DFT results

BaZnMnSe3 in Cmcm was studied in r2SCAN+rVV10, where its mean electron mass equals 0.57 m_e. Within DFT (r2SCAN), Ba6Al5N in R-3c is found to have a mean Bader basin volume (Ba) of 32.5 Å³, a mean Bader basin volume (Al) of 37.4 Å³ and a mean Bader basin volume (N) of 20.0 Å³. Mg2Zn2STe3 in Pmm2 was studied in hybrid DFT (HSE06), where its density equals 4.319 g/cm³, its mean distance to the nearest neighbour equals 2.557 Å, its lattice constant a equals 4.298 Å, its lattice constant b equals 8.710 Å, its lattice constant c equals 6.103 Å and its mean distance from the Zn site to its 4 nearest neighbours equals 2.609 Å. fergusonite LuNbO4 in C2/c (-2% uniaxial deformation along [010]) was studied in HSE12s+SOC, where its computed band gap equals 5.6 eV. Within r2SCAN+rVV10, non-crystalline Al9.1Ti2.8Te23O65.2 (remark: a learned potential made the glass) is found to have a density of 4.759 g/cm³, a Young's modulus of 55.387 GPa, a mean coordination of the cations of 4.124, a mean bond length of 1.897 Å and a formation energy of -1.751 eV/atom. Within DFT (r2SCAN), a randomly substituted solid solution of GdTaxNb1−xO4 (x = 0.25) in C2/c is found to have a mean nearest neighbour distances (Ta–O) of 1.89 Å and a mean nearest neighbour distances (Nb–O) of 1.89 Å. Within DFT (r2SCAN), YZrRu2 in P4/mmm is found to have a nearest neighbours (Zr–Ru) of 2.81 Å and a nearest neighbours (Y–Ru) of 2.96 Å. Within DFT (r2SCAN), WPt2 in Cmcm is found to have a bulk modulus of 314 GPa. BiSbTeSe2 in R3m was studied in r2SCAN with spin-orbit coupling, where its spin splitting at the valence edge in r2SCAN equals 39 meV, its spin splitting at the conduction edge in r2SCAN equals 332 meV and its valley splitting of the valence edge in r2SCAN equals 39 meV. Within r2SCAN+rVV10, C14H22O4 in P-1 is found to have a nearest neighbours (H–O) of 0.99 Å, a nearest neighbours (C–H) of 1.08 Å and a nearest neighbours (C–O) of 1.23 Å. Within DFT (r2SCAN), PdAuZn6 in P4/mmm is found to have a volume of 14 Å³/atom. Within r2SCAN+rVV10 and r2SCAN, Cd3Te2S in P3m1 is found to have an electron Frohlich coupling of 0.351, an electron polaron binding of 8.9 meV, an electron polaron mass of 0.11 m_e, a hole Frohlich coupling of 0.797, a hole polaron binding of 20 meV and a hole polaron mass of 0.68 m_e.